Simulation summary

## BaV2O6 (C2/m)
HSE06 results
clamped-ion dielectric permittivity ε(∞): 3.34
optical refractive index: 1.83
n_max − n_min: 0.124
reflectivity below the band gap: 0.086
electronic polarizability αe: 15.8 Å³ per formula unit

## Li₅Pt₂H₉ (No. 140)
HSE06 results
clamped-ion dielectric permittivity ε(∞): 4.86
optical refractive index: 2.20
n_max − n_min: 0.157
reflectivity below the band gap: 0.141
electronic polarizability αe: 19.6 Å³ per formula unit

## CuCoGaO4 (Imma)
r2SCAN+U and HSE06 results
clamped-ion dielectric permittivity ε(∞): 6.94
ionic dielectric constant: 5.39
optical refractive index: 2.63
n_max − n_min: 0.236
reflectivity below the band gap: 0.202
electronic polarizability αe: 11.4 Å³ per formula unit

## GaGe2Si2As (P212121)
r2SCANh results
clamped-ion dielectric permittivity ε(∞): 11.46
lowest zone-centre optical mode frequency: 55 cm^-1
maximum zone-center phonon frequency with LO-TO splitting: 414 cm^-1

## BeCN₂ (No. 122)
r2SCAN results
clamped-ion dielectric permittivity ε(∞): 3.51
ionic dielectric constant: 3.00
optical refractive index: 1.87
n_max − n_min: 0.489
reflectivity below the band gap: 0.092
electronic polarizability αe: 4.10 Å³ per formula unit

## LaBN₂ (No. 2)
HSE06 results
clamped-ion dielectric permittivity ε(∞): 5.82
optical refractive index: 2.41
n_max − n_min: 0.175
reflectivity below the band gap: 0.171
electronic polarizability αe: 7.51 Å³ per formula unit

## YBiV₂O₈ (No. 119)
r2SCAN results
clamped-ion dielectric permittivity ε(∞): 4.66
ionic dielectric constant: 17.8
optical refractive index: 2.16
n_max − n_min: 0.253
reflectivity below the band gap: 0.134
electronic polarizability αe: 21.7 Å³ per formula unit

## SrMoF₆ (No. 148)
HSE06 results
clamped-ion dielectric permittivity ε(∞): 2.09
optical refractive index: 1.45
n_max − n_min: 0.022
reflectivity below the band gap: 0.033
electronic polarizability αe: 8.80 Å³ per formula unit